We ran r²SCAN with HSE06 band edges on Mg vacancy in Mg3P2 in Ia-3 (remark: further charges may be stable) and found that its zero-phonon line (ZPL) for electron capture at q = -1 is 1.19 eV, its reorganisation energy λ for electron capture by a centre of charge -1 is 0.35 eV, its mean phonon energy Eph for capture of an electron by the -1 charge state is 37 meV, its Huang–Rhys factor (lower bound) for electron capture in the -1 charge state is 9.3, its classical ΔEb for nonradiative electron capture at charge -1 is 0.51 eV and its emission maximum assuming radiative electron capture by a center of charge -1 is 0.84 eV.
We ran r²SCAN with HSE06 band edges on Cr substituting for Mg (CrMg) in tetragonal ZnMg₂N₂ in I4/mmm (remark: further charges may be stable) and found that its zero-phonon line (ZPL) for electron capture at q = +3 is 1.07 eV, its reorganisation energy λ for electron capture by a centre of charge +3 is 0.43 eV, its mean phonon energy Eph for capture of an electron by the +3 charge state is 33 meV, its Huang–Rhys factor (lower bound) for electron capture in the +3 charge state is 12.9, its classical ΔEb for nonradiative electron capture at charge +3 is 0.24 eV and its emission maximum assuming radiative electron capture by a center of charge +3 is 0.64 eV.
When an interstitial Ta atom (Taᵢ) in 4H-SiC is calculated with r²SCAN with HSE06 band edges, the zero-phonon transition energy for hole capture by the q = +1 defect is 1.75 eV, the structural relaxation energy after a defect of charge +1 captures a hole is 0.33 eV, the avg. phonon energy (h⁺ capture at q = +1) is 90 meV, the Huang–Rhys factor (lower bound) for hole capture in the +1 charge state is 3.6, the classical hole capture barrier (q = +1) is 1.56 eV and the luminescence peak if a centre of charge +1 captures a hole radiatively is 1.43 eV.
We ran r²SCAN with HSE06 band edges on a Cu antisite on the Bi site (CuBi) in monoclinic CuBi₂SbO₆ in P2₁/c (remark: further charges may be stable) and found that its zero-phonon transition energy for hole capture by the q = -2 defect is 1.49 eV, its structural relaxation energy after a defect of charge -2 captures a hole is 0.49 eV, its avg. phonon energy (h⁺ capture at q = -2) is 23 meV, its classical hole capture barrier (q = -2) is 0.51 eV, its luminescence peak if a centre of charge -2 captures a hole radiatively is 1.00 eV and its FWHM at 300 K of the luminescence from hole capture by a centre of charge -2 is 0.39 eV.
We ran HSE06 hybrid DFT on Mg vacancy in MgZn7Se8 in F-43m (remark: further charges may be stable) and found that its zero-phonon line (ZPL) for electron capture at q = -1 is 1.64 eV, its reorganisation energy λ for electron capture by a centre of charge -1 is 0.32 eV, its mean phonon energy Eph for capture of an electron by the -1 charge state is 22 meV, its Huang–Rhys factor (lower bound) for electron capture in the -1 charge state is 14.8, its classical ΔEb for nonradiative electron capture at charge -1 is 1.35 eV and its emission maximum assuming radiative electron capture by a center of charge -1 is 1.31 eV.
When Cl on S's site in RbPt2S3 in R-3m is calculated with r²SCAN with HSE06 band edges, the zero-phonon transition energy for hole capture by the q = 0 defect is 1.19 eV, the structural relaxation energy after a defect of charge 0 captures a hole is 0.49 eV, the avg. phonon energy (h⁺ capture at q = 0) is 24 meV, the Huang–Rhys factor (lower bound) for hole capture in the 0 charge state is 20.6, the classical hole capture barrier (q = 0) is 0.25 eV and the luminescence peak if a centre of charge 0 captures a hole radiatively is 0.70 eV.
When an interstitial Pd atom (Pdᵢ) in rocksalt MgO is calculated with HSE06 hybrid DFT, the zero-phonon line (ZPL) for electron capture at q = +1 is 3.59 eV and the mean phonon energy Eph for capture of an electron by the +1 charge state is 101 meV.
When Ba on Y's site in BaY2O4 in Pnma (site 4c at 0.07 0.25 0.39) is calculated with HSE06 hybrid DFT (remark: further charges may be stable), the zero-phonon line (ZPL) for electron capture at q = 0 is 4.07 eV, the reorganisation energy λ for electron capture by a centre of charge 0 is 0.89 eV, the mean phonon energy Eph for capture of an electron by the 0 charge state is 49 meV, the Huang–Rhys factor (lower bound) for electron capture in the 0 charge state is 18.4, the classical ΔEb for nonradiative electron capture at charge 0 is 2.82 eV and the emission maximum assuming radiative electron capture by a center of charge 0 is 3.17 eV.
When an Al-site vacancy (VAl) in tetragonal AlZn₂AgSe₄ in I4̄2m is calculated with r²SCAN with HSE06 band edges (remark: further charges may be stable), the zero-phonon line (ZPL) for electron capture at q = 0 is 1.44 eV, the reorganisation energy λ for electron capture by a centre of charge 0 is 1.62 eV, the mean phonon energy Eph for capture of an electron by the 0 charge state is 18 meV, the Huang–Rhys factor (lower bound) for electron capture in the 0 charge state is 88.4 and the classical ΔEb for nonradiative electron capture at charge 0 is 0.01 eV.
When Pm substituting for Ca (PmCa) in orthorhombic ZrCa₂O₄ in Pbam is calculated with r²SCAN with HSE06 band edges (remark: further charges may be stable), the zero-phonon transition energy for hole capture by the q = 0 defect is 4.84 eV, the structural relaxation energy after a defect of charge 0 captures a hole is 0.98 eV, the avg. phonon energy (h⁺ capture at q = 0) is 65 meV, the Huang–Rhys factor (lower bound) for hole capture in the 0 charge state is 15.0, the classical hole capture barrier (q = 0) is 3.82 eV and the luminescence peak if a centre of charge 0 captures a hole radiatively is 3.86 eV.
When Mo on V's site in Ba5V3O12F in P63/m is calculated with r²SCAN with HSE06 band edges, the zero-phonon transition energy for hole capture by the q = 0 defect is 4.32 eV, the structural relaxation energy after a defect of charge 0 captures a hole is 1.44 eV, the avg. phonon energy (h⁺ capture at q = 0) is 63 meV, the Huang–Rhys factor (lower bound) for hole capture in the 0 charge state is 22.9, the classical hole capture barrier (q = 0) is 1.44 eV and the luminescence peak if a centre of charge 0 captures a hole radiatively is 2.88 eV.
We ran r²SCAN with HSE06 band edges on N substituting for O (NO) in monoclinic Y₂O₄ in C2/m (4i position, fractional coordinates 0.41, 0, 0.56) and found that its zero-phonon line (ZPL) for electron capture at q = 0 is 3.07 eV, its reorganisation energy λ for electron capture by a centre of charge 0 is 1.13 eV, its mean phonon energy Eph for capture of an electron by the 0 charge state is 84 meV, its Huang–Rhys factor (lower bound) for electron capture in the 0 charge state is 13.4, its classical ΔEb for nonradiative electron capture at charge 0 is 0.83 eV and its emission maximum assuming radiative electron capture by a center of charge 0 is 1.94 eV.
We ran r²SCAN+rVV10 with HSE06 band edges on F substituting for Se (FSe) in alpha-GeSe in Pnma and found that its zero-phonon transition energy for hole capture by the q = 0 defect is 1.01 eV, its structural relaxation energy after a defect of charge 0 captures a hole is 0.72 eV, its avg. phonon energy (h⁺ capture at q = 0) is 10 meV, its Huang–Rhys factor (lower bound) for hole capture in the 0 charge state is 70.9 and its classical hole capture barrier (q = 0) is 0.03 eV.
We ran r²SCAN+rVV10 with HSE06 band edges on a H-site vacancy (VH) in triclinic C₁₅H₁₅NSe₂ in P1̄ (2i position, fractional coordinates 0.05, 0.47, 0.38) and found that its zero-phonon transition energy for hole capture by the q = -1 defect is 2.92 eV, its structural relaxation energy after a defect of charge -1 captures a hole is 0.29 eV, its avg. phonon energy (h⁺ capture at q = -1) is 71 meV, its classical hole capture barrier (q = -1) is 5.97 eV, its luminescence peak if a centre of charge -1 captures a hole radiatively is 2.63 eV and its FWHM at 300 K of the luminescence from hole capture by a centre of charge -1 is 0.36 eV.
When an In-site vacancy (VIn) in cubic In₄AsP₃ in P4̄3m is calculated with r²SCAN+rVV10 with HSE06 band edges, the zero-phonon line (ZPL) for electron capture at q = +3 is 0.83 eV, the reorganisation energy λ for electron capture by a centre of charge +3 is 0.32 eV, the mean phonon energy Eph for capture of an electron by the +3 charge state is 12 meV, the Huang–Rhys factor (lower bound) for electron capture in the +3 charge state is 25.9, the classical ΔEb for nonradiative electron capture at charge +3 is 0.21 eV and the emission maximum assuming radiative electron capture by a center of charge +3 is 0.51 eV.
When Fe on Ga's site in GaPSeS3 in P1 is calculated with r²SCAN with HSE06 band edges (remark: further charges may be stable), the zero-phonon line (ZPL) for electron capture at q = 0 is 1.67 eV, the reorganisation energy λ for electron capture by a centre of charge 0 is 0.22 eV, the mean phonon energy Eph for capture of an electron by the 0 charge state is 51 meV, the Huang–Rhys factor (lower bound) for electron capture in the 0 charge state is 4.3, the classical ΔEb for nonradiative electron capture at charge 0 is 2.38 eV and the emission maximum assuming radiative electron capture by a center of charge 0 is 1.45 eV.
We ran HSE06 hybrid DFT on Br substituting for Se (BrSe) in γ-GaSe in R3m (3a position with (x, y, z) = (0, 0, 0.29)) and found that its zero-phonon transition energy for hole capture by the q = 0 defect is 1.33 eV, its structural relaxation energy after a defect of charge 0 captures a hole is 0.71 eV, its avg. phonon energy (h⁺ capture at q = 0) is 16 meV, its Huang–Rhys factor (lower bound) for hole capture in the 0 charge state is 43.6, its classical hole capture barrier (q = 0) is 0.13 eV and its luminescence peak if a centre of charge 0 captures a hole radiatively is 0.62 eV.
We ran r²SCAN with HSE06 band edges on Co substituting for Zn (CoZn) in monoclinic Zn₂GeSiN₄ in P2₁ (2a position with (x, y, z) = (0.08, 0, 0.37)) and found that its zero-phonon line (ZPL) for electron capture at q = +1 is 2.99 eV, its reorganisation energy λ for electron capture by a centre of charge +1 is 0.41 eV, its mean phonon energy Eph for capture of an electron by the +1 charge state is 79 meV, its Huang–Rhys factor (lower bound) for electron capture in the +1 charge state is 5.2, its classical ΔEb for nonradiative electron capture at charge +1 is 4.05 eV and its emission maximum assuming radiative electron capture by a center of charge +1 is 2.58 eV.
We ran r²SCAN+rVV10 with HSE06 band edges on an interstitial H atom (Hᵢ) in rhombohedral Ga₇Se₁₀ in R32 and found that its zero-phonon transition energy for hole capture by the q = -1 defect is 1.68 eV, its structural relaxation energy after a defect of charge -1 captures a hole is 0.94 eV, its luminescence peak if a centre of charge -1 captures a hole radiatively is 0.75 eV and its FWHM at 300 K of the luminescence from hole capture by a centre of charge -1 is 0.57 eV.
When Co substituting for Ta (Co_{Ta}) in monoclinic VTaO₅ in P2₁/c (4e Wyckoff site, (x, y, z) = (0.06, 0.25, 0.36)) is calculated with r²SCAN with HSE06 band edges, the zero-phonon line (ZPL) for electron capture at q = -1 is 2.17 eV, the reorganisation energy λ for electron capture by a centre of charge -1 is 0.57 eV, the mean phonon energy Eph for capture of an electron by the -1 charge state is 110 meV, the Huang–Rhys factor (lower bound) for electron capture in the -1 charge state is 5.2, the classical ΔEb for nonradiative electron capture at charge -1 is 1.12 eV and the emission maximum assuming radiative electron capture by a center of charge -1 is 1.60 eV.
When Nb substituting for Zr (NbZr) in tetragonal ZrHf₃O₈ in I4̄2m is calculated with HSE06 hybrid DFT, the zero-phonon transition energy for hole capture by the q = 0 defect is 3.83 eV, the structural relaxation energy after a defect of charge 0 captures a hole is 1.13 eV, the avg. phonon energy (h⁺ capture at q = 0) is 70 meV, the Huang–Rhys factor (lower bound) for hole capture in the 0 charge state is 16.3, the classical hole capture barrier (q = 0) is 1.61 eV and the luminescence peak if a centre of charge 0 captures a hole radiatively is 2.70 eV.
When N substituting for Se (NSe) in wurtzstannite ZnCu₂SiSe₄ (2a position with (x, y, z) = (0, 0.68, 0.35)) is calculated with r²SCAN with HSE06 band edges (remark: further charges may be stable), the zero-phonon line (ZPL) for electron capture at q = 0 is 1.30 eV, the reorganisation energy λ for electron capture by a centre of charge 0 is 0.12 eV, the mean phonon energy Eph for capture of an electron by the 0 charge state is 53 meV, the classical ΔEb for nonradiative electron capture at charge 0 is 2.78 eV, the emission maximum assuming radiative electron capture by a center of charge 0 is 1.17 eV and the emission linewidth at 300 K for electron capture by the 0 charge state is 0.22 eV.
We ran r²SCAN with HSE06 band edges on a N self-interstitial (Nᵢ) in rhombohedral Y₂C₃N₆ in R3̄c (remark: further charges may be stable) and found that its zero-phonon line (ZPL) for electron capture at q = 0 is 2.94 eV and its reorganisation energy λ for electron capture by a centre of charge 0 is 2.14 eV.
When an interstitial N atom (Nᵢ) in 2H-WS₂ in P6₃/mmc is calculated with HSE06 hybrid DFT, the zero-phonon line (ZPL) for electron capture at q = 0 is 0.82 eV, the reorganisation energy λ for electron capture by a centre of charge 0 is 0.12 eV, the mean phonon energy Eph for capture of an electron by the 0 charge state is 45 meV, the Huang–Rhys factor (lower bound) for electron capture in the 0 charge state is 2.7, the classical ΔEb for nonradiative electron capture at charge 0 is 1.05 eV and the emission maximum assuming radiative electron capture by a center of charge 0 is 0.70 eV.
When a Te-site vacancy (VTe) in orthorhombic K₂Te₃ in Pnma (Wyckoff position 4c at (0.24, 0.25, 0.79)) is calculated with r²SCAN+rVV10 with HSE06 band edges (remark: further charges may be stable), the zero-phonon transition energy for hole capture by the q = -2 defect is 0.96 eV, the structural relaxation energy after a defect of charge -2 captures a hole is 0.35 eV, the avg. phonon energy (h⁺ capture at q = -2) is 9 meV, the Huang–Rhys factor (lower bound) for hole capture in the -2 charge state is 37.6, the classical hole capture barrier (q = -2) is 0.26 eV and the luminescence peak if a centre of charge -2 captures a hole radiatively is 0.61 eV.
We ran r²SCAN with HSE06 band edges on C substituting for O (CO) in triclinic Pb₂B₂O₅ in P1 (1a position with (x, y, z) = (0.9, 0.43, 0.41)) (remark: further charges may be stable) and found that its zero-phonon transition energy for hole capture by the q = +1 defect is 2.03 eV, its structural relaxation energy after a defect of charge +1 captures a hole is 0.89 eV, its avg. phonon energy (h⁺ capture at q = +1) is 68 meV, its luminescence peak if a centre of charge +1 captures a hole radiatively is 1.13 eV and its FWHM at 300 K of the luminescence from hole capture by a centre of charge +1 is 0.62 eV.
When F substituting for O (FO) in ilmenite-type TiZnO₃ is calculated with r²SCAN with HSE06 band edges (remark: further charges may be stable), the zero-phonon transition energy for hole capture by the q = 0 defect is 3.88 eV, the structural relaxation energy after a defect of charge 0 captures a hole is 0.84 eV, the avg. phonon energy (h⁺ capture at q = 0) is 68 meV, the Huang–Rhys factor (lower bound) for hole capture in the 0 charge state is 12.4, the classical hole capture barrier (q = 0) is 2.74 eV and the luminescence peak if a centre of charge 0 captures a hole radiatively is 3.04 eV.
We ran r²SCAN+rVV10 with HSE06 band edges on interstitial H in BaAsSe3 in P21/c and found that its zero-phonon transition energy for hole capture by the q = -1 defect is 1.26 eV, its structural relaxation energy after a defect of charge -1 captures a hole is 0.61 eV, its luminescence peak if a centre of charge -1 captures a hole radiatively is 0.65 eV and its FWHM at 300 K of the luminescence from hole capture by a centre of charge -1 is 0.42 eV.
We ran r²SCAN with HSE06 band edges on an O-site vacancy (VO) in M-Ta₃LiO₈ (on the 8f position with (x, y, z) = (0.15, 0.05, 0.06)) (remark: further charges may be stable) and found that its zero-phonon transition energy for hole capture by the q = +1 defect is 3.76 eV, its structural relaxation energy after a defect of charge +1 captures a hole is 1.41 eV, its avg. phonon energy (h⁺ capture at q = +1) is 59 meV, its Huang–Rhys factor (lower bound) for hole capture in the +1 charge state is 24.1, its classical hole capture barrier (q = +1) is 0.97 eV and its luminescence peak if a centre of charge +1 captures a hole radiatively is 2.34 eV.
We ran r²SCAN with HSE06 band edges on N substituting for O (NO) in orthorhombic MgSeO₄ in Pnma (Wyckoff position 4c at (0.12, 0.25, 0.79)) (remark: further charges may be stable) and found that its zero-phonon line (ZPL) for electron capture at q = 0 is 2.91 eV and its reorganisation energy λ for electron capture by a centre of charge 0 is 2.87 eV.
We ran r²SCAN with HSE06 band edges on Fe on Zn's site in HgZnS2 in Cm (site 2a at 0.49 0 0.48) (remark: further charges may be stable) and found that its zero-phonon transition energy for hole capture by the q = 0 defect is 0.94 eV, its structural relaxation energy after a defect of charge 0 captures a hole is 0.26 eV, its avg. phonon energy (h⁺ capture at q = 0) is 32 meV, its Huang–Rhys factor (lower bound) for hole capture in the 0 charge state is 8.1, its classical hole capture barrier (q = 0) is 0.46 eV and its luminescence peak if a centre of charge 0 captures a hole radiatively is 0.69 eV.
We ran r²SCAN with HSE06 band edges on a neodymium atom occupying a copper lattice site in tetragonal AsCuGa2S2 in I-4m2, no. 119 (remark: further charges may be stable) and found that its zero-phonon transition energy for hole capture by the q = 0 defect is 0.95 eV, its structural relaxation energy after a defect of charge 0 captures a hole is 0.62 eV, its avg. phonon energy (h⁺ capture at q = 0) is 22 meV, its Huang–Rhys factor (lower bound) for hole capture in the 0 charge state is 28.6 and its classical hole capture barrier (q = 0) is 0.04 eV.